DFT results

[r2SCAN+SOC] trigonal diyttrium carbide(11-20) [P-3m1], film 5.3 angstroms in thickness (remark: doubtful: it includes the strain energy of another functional's geometry): surface energy σ = 1.34 J m-2
[r2SCAN with spin–orbit coupling] Hf2N2S [Immm], holes: thermopower S with 1e+18 carriers/cm³ at 900 K = 627 μV/K, thermopower S with 1e+19 carriers/cm³ at 900 K = 429 μV/K, thermopower S with 1e+20 carriers/cm³ at 900 K = 235 μV/K, thermopower S with 1e+21 carriers/cm³ at 900 K = 71 μV/K
[r2SCAN+rVV10] Sr3AlAs3 [Cmce]: average self-force constant of Sr = 67 N/m, average self-force constant of Al = 150 N/m, average self-force constant of As = 97 N/m
[HSE] diamond cubic silicon, selenium-silicon pair (Se_Si–Si_i) (remark: Se_Si–Si_i(0) has rearranged away from the named sites; shallow levels aren't counted): only stable defect charge = 0 e
[r²SCAN] alpha-osmium tetraphosphide [P2_1/c]: first-order pressure coefficient of the electronic gap = 0.2 meV/GPa, calculated volume deformation potential of the band gap aV = -0.04 eV, calculated V(∂Eg^dir/∂V) = -1.68 eV, K = 177 GPa
[r²SCAN] tetragonal AgAcOS [P4/nmm]: principal EFG component Vzz at the Ag site = -0.66 ×10²¹ V/m², η of the EFG at Ag = 0.00, principal EFG component Vzz at the Ac site = 20.8 ×10²¹ V/m², η of the EFG at Ac = 0.00, principal EFG component Vzz at the O site = 0.61 ×10²¹ V/m², η of the EFG at O = 0.00
[r2SCAN+rVV10] hexagonal GST: average QTAIM charge of Ge = 0.44 e, average QTAIM charge of Sb = 0.59 e, average QTAIM charge of Te = -0.41 e
[r2SCAN+rVV10] trigonal Ni2AsSe3 [P-3m1]: interband ε2 at 3 eV = 10, interband ε2 at 5 eV = 4.9
[r²SCAN] hexagonal niobium aluminum tin carbide (Nb4AlSnC2) [P-6m2]: mean Nb Bader volume = 14.3 Å^3, mean Al Bader volume = 18.6 Å^3, mean Sn Bader volume = 23.2 Å^3, mean C Bader volume = 11.3 Å^3
[r²SCAN] tetragonal Y4Ge2N [I4/mmm]: formation energy per atom = -1.15 eV per atom
[r²SCAN] Sr5Ga5Si [P-6m2] (remark: metallic, and in good metals electrons carry most of the heat): Pugh ratio (K/G) = 1.76, longitudinal acoustic velocity = 3.95 km/s, speed of sound (transverse waves) = 2.24 km/s, Debye velocity = 2.50 km/s, Debye temperature (ΘD) = 249 K, minimum lattice thermal conductivity = 0.53 W/mK
[r²SCAN] tetragonal Cr-Mn-Rh compound CrMnRh2 [P4/mmm]: wavelength of the dip in reflectivity = 670 nm, reflectance at the dip minimum = 57 %
[r2SCAN+rVV10 with HSE06 band edges] Y2Se3 [Fddd], Mg on Y's site, site 16g at 0.12 0.12 0.04 (remark: further charges may be stable): zero-phonon energy for electron capture at a centre of charge 0 = 1.69 eV, Franck–Condon shift for electron capture at charge 0 = 0.73 eV, mean energy of the phonons coupled to electron capture by a center of charge 0 = 20 meV, Huang–Rhys factor S (lower bound, electron capture, q = 0) = 37.3, classical energy barrier to non-radiative electron capture by the defect in charge state 0 = 0.32 eV, peak photon energy emitted if electron capture by the 0 charge state is radiative = 0.96 eV
[r2SCAN+U] Zn2TaMoO6 [P21/m]: conduction-band effective mass = 1.20 m0
[rVV10] SiH3Cl [Cmc21]: average volume per atom = 14.9 Å³/atom
[r2SCAN+rVV10] triclinic C8H11CdN9O10 [P-1]: nearest-neighbour N–H distance = 1.01 Å, nearest-neighbour C–H distance = 1.08 Å, nearest-neighbour O–N distance = 1.23 Å, nearest-neighbour C–O distance = 1.24 Å, first-neighbor distance r(C–C) = 1.37 Å, nearest-neighbour Cd–O distance = 2.34 Å